Computed values

With DFT (PBEsol), we obtain for NbPtAl (P-62m) an atomic volume of 15.7 A^3/atom.
With HSE06 hybrid DFT, we obtain for spinel MgRh₂O₄ an optical permittivity ε_opt of 5.08, a refr. index of 2.25, a birefringence of 0.000, a below-bandgap Fresnel reflectance of 0.148 and an electronic polarizability of 10.7 Å³ per formula unit.
With r2SCAN+U shifted to the HSE06 gap, we obtain for InCrMo2O8 (P-3m1) a direct absorption edge (α = 1 μm⁻¹) of 3.59 eV, a computed onset energy in excess of the band gap E_g of 0.12 eV, a direct absorption edge (α = 10 μm⁻¹) of 4.07 eV, an absorption coefficient at 589 nm from direct transitions of 0.00 per μm and an ideal solar conversion efficiency of a 0.5 micron thick PV cell without phonon-assisted absorption of 0.9 %.
Calculations on yttrium niobium boride (YNbB₄) (No. 191) with r2SCAN meta-GGA yield a reflectance (λ = 450 nm) of 49 %, a reflectance (λ = 550 nm) of 51 %, a reflectance (λ = 633 nm) of 54 % and a reflectance (λ = 650 nm) of 54 %.
With r2SCAN+rVV10 with HSE06 band edges, we obtain for Ta on Cu's site in Cu3TaTe4 (P-43m) (in the growth that favours it most) an energy of formation for net charge +2 with the electron chemical potential at the VBM of 1.27 eV, an energy of formation for net charge +1 with the electron chemical potential at the VBM of 1.36 eV, an energy of formation for net charge 0 with the electron chemical potential at the VBM of 2.15 eV, an energy of formation for net charge -1 with the electron chemical potential at the VBM of 3.56 eV and an energy of formation for net charge -2 with the electron chemical potential at the VBM of 5.54 eV.
With r2SCAN with HSE06 band edges, we obtain for phosphorus-site oxygen (OP) in cadmium phosphide (CdP₄) (No. 14) (4e (0.26, 0.21, 0.75)) a (1+/1-) thermodynamic transition level above the valence band edge of 0.27 eV and a (1+/1-) thermodynamic transition level below the conduction band edge of 0.76 eV.
Calculations on C8H9CuF8N4Sb (P4/nmm) with r2SCAN+rVV10 yield a distance to the convex hull of 200 meV atom⁻¹, an E_coh of 4.55 eV/atom, a density of 2.64 g cm⁻³ and a SOC-corrected formation energy of -0.814 eV/atom.
With SCAN0, we obtain for ordered In₀.₅Ga₀.₅As₀.₅Sb₀.₅ (No. 115) a computed maximum gap around the Fermi energy of 0.839 eV and a computed energy separation between the highest filled and lowest empty states of 0.839 eV.
With r2SCAN meta-GGA, we obtain for the V-Rh-Ir compound V₂Rh₆Ir (No. 12) an absorption cross section per unit volume of a small sphere in water from 400 to 700 nm of 6.3 μm²/μm³ and an absorption cross section per unit volume of a small sphere in water from 700 to 1350 nm of 1.9 μm²/μm³.
With r2SCAN meta-GGA, we obtain for Y₂Co₂GeC (No. 71) a germanium 4p occupation number per atom of 3.2, a DOS-weighted average of E − E_F over occupied Ge 4p states of -3.46 eV, a carbon 2p occupation number per atom of 3.4 and a DOS-weighted average of E − E_F over occupied C 2p states of -3.96 eV.
With r2SCAN meta-GGA, we obtain for strontium platinum oxide (SrPt₂O₆) (No. 162) a formation energy per atom of -1.15 eV/atom.
Calculations on Pbcm TlF(100) on P-43m Cu3NbS4(110) with r2SCAN+rVV10 yield a shortest nearest-neighbour distance across the interface of 1.94 Å.
With WC, we obtain for lanthanum cobalt arsenide (LaCoAs₂) (No. 129) a total magnetic moment per atom of 0.08 Bohr magnetons per atom.
With PET-OMAD-S+D3(BJ) (machine-learned potential), we obtain for H₄SnP₂F₂ (No. 12) (under biaxial strain of -3% in the (001) plane, other dimensions fixed) a lowest zone-centre optic mode frequency (negative when imaginary) of 38.48 cm-1.
Calculations on NaCa3RuO6 (R-3c) (gap: HSE06, wavelength: 193, thickness: 500) with r2SCAN meta-GGA yield a computed E_P at the smallest direct gap of 0.09 eV.
With r2SCAN with HSE06 band edges, we obtain for beryllium-site lithium (LiBe) in wurtzite BeSe (No. 186) (under the most favorable growth conditions for the defect) (remark: further charges may be stable) a midgap formation energy of -0.38 eV.
Calculations on cesium rhenium hydride (Cs₂ReH₉) (No. 189) with r2SCAN meta-GGA yield a cesium 5p occupation number per atom of 6.0, a centre of gravity of the occupied Cs 5p states with respect to the top of the valence band of -6.39 eV, a rhenium 5d occupation number per atom of 6.1, a centre of gravity of the occupied Re 5d states with respect to the top of the valence band of -1.11 eV, a hydrogen 1s occupation number per atom of 1.2 and a centre of gravity of the occupied H 1s states with respect to the top of the valence band of -1.11 eV.
Calculations on tungsten iridium germanide (WIrGe₃) (No. 116) with r2SCAN+rVV10 (remark: the magnetic order is undecided) yield a total magnetic moment per atom of 0.12 Bohr magnetons per atom.
Calculations on the Cr-Au-In compound CrAu₈In₂ (No. 71) with r2SCAN meta-GGA yield an indium 5p occupation number per atom of 2.4 and a DOS-weighted average of E − E_F over occupied In 5p states of -4.09 eV.
Calculations on the Hf-Zr-Li-Ag compound HfZrLiAg (No. 99) with HSE06 hybrid DFT (remark: doubtful) yield a mean Fermi velocity ⟨v_F⟩ of 4.987 10⁵ m/s.
Calculations on GdAt₂Cl (No. 12) with r2SCAN+rVV10 shifted to the HSE06 gap yield a long-wavelength limit of the optical refractive index n_∞ of 2.00, an optical permittivity ε_opt of 4.00, an optical constant n at 589 nm of 2.07, a long-wavelength Δn of 0.114, a birefringence Δn at 589 nm of 0.136 and a reciprocal dispersive power of 19.
With r2SCAN meta-GGA, we obtain for the Ba-Mg-Ag-In compound Ba₂MgAg₃In₄ (No. 115) an average atomic basin volume of barium from Bader analysis of 28.9 Å^3, an average atomic basin volume of magnesium from Bader analysis of 9.7 Å^3, an average atomic basin volume of silver from Bader analysis of 27.7 Å^3 and an average atomic basin volume of indium from Bader analysis of 31.1 Å^3.
Calculations on cubic SrF2 (Fm-3m) with revPBE+D3 yield a c33 of 112 GPa, a c44 of 26.8 GPa and a c66 of 26.8 GPa. In experiments on it, the C44 is 31.9 GPa (single crystal, 298 K, adiabatic).
With MACE-MPA-0 (machine-learned potential), we obtain for the Li-Zr-Pt-In compound LiZrPtIn (No. 216) a lowest zone-centre optic mode frequency (negative when imaginary) of 135.7 cm-1.
Calculations on L12 Au3Ni (Pm-3m) with SOGGA yield an atomic volume of 15.2 A^3/atom.
Calculations on the Sr-Mg-Rh compound SrMgRh (No. 189) with r2SCAN meta-GGA yield a real part ε_1 of the complex permittivity for 633 nm light of -4.3 and an ε″(633 nm) of 14.
Calculations on oxygen-site nitrogen (NO) in ordered Hf₀.₈₇₅Zr₀.₁₂₅O₂ (No. 1) (Wyckoff site 1a, x = 0.68, y = 0.43, z = 0.3) with r2SCAN with HSE06 band edges (remark: further charges may be stable) yield a zero-phonon transition energy for electron capture by the q = 0 defect of 4.33 eV, a Franck–Condon shift for electron capture at charge 0 of 1.22 eV, a mean phonon energy ħω for electron capture at q = 0 of 55 meV, a S (Huang–Rhys, lower bound) for e⁻ capture at q = 0 of 22.1 and a luminescence band maximum for radiative capture of an electron by the defect with charge 0 of 3.11 eV.
With r2SCAN meta-GGA, we obtain for ordered BaTa₀.₅Nb₀.₅O₃ (No. 225) a bulk modulus B_0 of 164 GPa.
With PET-OMat-S (machine-learned potential), we obtain for beryllium mercury zinc telluride (BeHgZnTe₃) (No. 44) a lowest zone-centre optic mode frequency (negative when imaginary) of 31.91 cm-1.
Calculations on the Mn-Fe-Pd compound MnFePd₃ (No. 12) with r2SCAN meta-GGA yield a ρλ product along the least favorable axis of 30.7 ×10⁻¹⁶ Ω m².
Calculations on lithium barium europium oxide (LiBaEuO₃) (No. 63) with r2SCAN meta-GGA yield an average atomic basin volume of lithium from Bader analysis of 2.8 Å^3, an average atomic basin volume of barium from Bader analysis of 24.2 Å^3, an average atomic basin volume of europium from Bader analysis of 15.3 Å^3 and an average atomic basin volume of oxygen from Bader analysis of 16.3 Å^3.
Calculations on the (1-11) surface of Hf3SnO8 (P1) with r2SCAN meta-GGA yield a surface energy γ of 1.48 J m-2.